Computed values

Formula; Space group; Theory; Remark; Photodetector bandwidth [GHz]; Saturation current density J_sat [A/cm²]
ordered ZnSiAs0.5P1.5; #5; a photodiode's simulation (drift-diffusion, with HSE06's gap and carriers and r2SCAN+rVV10's spectrum); for evenly absorbed light, since the calculation absorbs none; 78.03; 38035.3